DFT results

| Formula | Symmetry | Case | Method | Remark | Result | expt. |
|---|---|---|---|---|---|---|
| tantalum palladium telluride TaPd5Te | P4/mmm | - | PBEsol | - | shear modulus of elasticity 43 GPa; elastic modulus (E) 117 GPa | - |
| mercury tin selenide Hg2SnSe4 | I-4 | - | r2SCAN and r2SCAN+rVV10 | - | highest polar longitudinal optical phonon frequency 246 cm^-1 | - |
| glassy niobium tellurium oxide (Nb0.71Te0.29O2.355) | - | - | r2SCAN+rVV10 | a learned potential made the glass | mean Born effective charge (BEC) on niobium atoms 6.27 e; mean Born effective charge (BEC) on oxygen atoms -2.46 e; mean Born effective charge (BEC) on tellurium atoms 4.66 e | - |
| calcium | R-3m | - | r2SCAN | - | theoretical density 1.54 g/cc | Ca (α, Fm-3m): density = 1.55 g/cm³ (300 K) |
| beryllium selenide | Pmmn | - | r2SCAN | - | net magnetization 0.0 μ_B/atom | - |
| intermetallic ScTi3 | Pmmn | - | r2SCAN | - | CIELAB lightness L* 80; a* coordinate in CIELAB color space 0.00; CIELAB yellow-blue coordinate b* 0.00; chroma (C*ab) 0.00 | - |
| lanthanum silver titanium oxide LaAgTiO4 | P4/nmm | Ag–La exchange defect, charge: 0 | r2SCAN | - | ΔE for site exchange of a nearby atom pair 1.31 eV | - |
| Hg2Zn3SSe4 | R3m | - | Stillinger-Weber (force field) | - | G_VRH 25.98 GPa; isotropic Young's modulus in the Voigt–Reuss–Hill (VRH) scheme 68.72 GPa; C11 106.3 GPa; C12 48.58 GPa; C13 42.79 GPa; C33 100.2 GPa | - |
| BaMg5Bi4 | P-3m1 | Mg on Ba's site, in the growth that favours it most | r2SCAN+rVV10 with HSE06 band edges | - | defect formation energy at mid-gap 0.26 eV | - |
| RuMn2Al3 | P4/mmm | - | SevenNet-l3i5 (machine-learned potential) | - | lowest zone-center optical phonon frequency (negative if imaginary) 117.4 cm^-1 | - |
| ordered Mg0.5Zn0.5Se | Pna2_1 | V_Se, on the 4a site, fractional coordinates 0.09, 0.13, 0.38 | r2SCAN+rVV10 with HSE06 band edges | - | no. of unpaired electrons for defect charge +2 0.00; no. of unpaired electrons for defect charge 0 0.00; no. of unpaired electrons for defect charge -1 1; no. of unpaired electrons for defect charge -2 0.00 | - |
| chromium oxide Cr8O21 | P-1 | (100) face, on: anion | r2SCAN | - | anion-site hydrogen adsorption energy ΔE_ads -1.06 eV | - |